## In5AlAs4N2 [Pmm2]
optB88-vdW results
unit cell volume: 280.7 Å³
number of formula units Z: 1

## ScSnSe<sub>2</sub>I [I-4m2]
DFT (LDA) results
cell volume V (10 atoms): 318.8 Å³

## HfSe [P-6m2]
DFT-r2SCAN results
conventional cell volume (Z = 1): 38.67 Å³

## TiSe [Pm-3m]
DFT-PBE results
volume of the unit cell (2 atoms): 32.88 Å³
volume per atom: 16.44 Å³

## TiBi<sub>2</sub>FeO<sub>6</sub> [R-3]
DFT-PBEsol results
cell volume (hexagonal axes): 362.7 Å³
number of formula units Z: 3

## HfSH<sub>2</sub> [R3m]
DFT-PBEsol results
volume of the unit cell (hexagonal axes): 127.1 Å³
number of atoms in the cell: 12

## MnPaNpO<sub>6</sub> [C2/c]
r2SCAN+U results
volume of the conventional unit cell (36 atoms): 526.0 Å³

## Gd2S3-type Y2O3 [Pnma]
DFT-HSE06 results
volume of the unit cell: 254.7 Å³
number of atoms in the cell: 20

## MgSc<sub>2</sub>Ir [Fm-3m]
r2SCAN+SOC results
cell volume: 296.0 Å³
number of atoms in the cell: 16
volume per atom: 18.50 Å³

## ferruccite (NaBF4) [Cmcm]
DFT (LDA) results
unit-cell volume: 260.2 Å³
number of formula units Z: 4

## orthorhombic SiS<sub>2</sub>
optB86b-vdW results
unit-cell volume (Z = 4): 290.5 Å³

## Mg<sub>4</sub>TiMo<sub>3</sub>O<sub>12</sub> [Cm]
DFT-r2SCAN results
cell volume: 872.8 Å³
number of atoms in the cell: 80